[DFT-PBEsol] IrTi₄Al₅ [#123]: unit cell volume (10 atoms) = 154.2 Å³
[r2SCAN+rVV10] HfMoS₃Te [#156]: unit cell volume (Z = 1) = 128.4 Å³
[PET-OMAD-S (machine-learned potential)] Ta₂NbAsP₂ [#38]: unit cell volume (12 atoms) = 192.4 Å³
[r2SCAN+U+rVV10] Cs₃FeCl₅ [#63]: unit cell volume (Z = 4) = 1105 Å³
[DFT (LDA)] HfMoWO8 [P3m1]: unit cell volume = 169.2 Å³, number of formula units Z = 1
[PBE+U] NaLi₃Mn₂F₁₂ [#147]: unit cell volume = 211.3 Å³, number of atoms in the cell = 18
[DFT-PBEsol] NaK₃ZrSe₂S₂ [#35]: unit cell volume (18 atoms) = 916.8 Å³, volume per atom = 50.93 Å³
[optB86b-vdW] copper(II) metaarsenite [#135]: unit cell volume = 418.3 Å³, number of formula units Z = 4
[DFT (r2SCAN)] o-hafnium oxide [#29]: unit cell volume (Z = 4) = 133.6 Å³
[DFT (LDA)] zincblende scandium nitride: unit cell volume (8 atoms) = 110.8 Å³
[PET-MAD-S 1.6 (machine-learned potential)] HgZn3S3Te [P3m1]: unit cell volume = 186.5 Å³, number of formula units Z = 1, volume per atom = 23.31 Å³
[SG4] MgPbHgSnTe4 [P2/m]: unit cell volume = 232.7 Å³, number of atoms in the cell = 8
[DFT-PBEsol] rock-salt InAs [Fm-3m]: unit cell volume = 180.9 Å³, number of atoms in the cell = 8, volume per atom = 22.61 Å³
[r2SCAN+U+rVV10] Co₉FeO₂₀ [#2]: unit cell volume = 299.7 Å³, number of formula units Z = 1
[DFT (LDA)] CsMgBi [P4/nmm]: unit cell volume (Z = 2) = 214.2 Å³, volume per atom = 35.69 Å³
[DFT (r2SCAN)] HgZnSSe [#25]: unit cell volume (4 atoms) = 96.82 Å³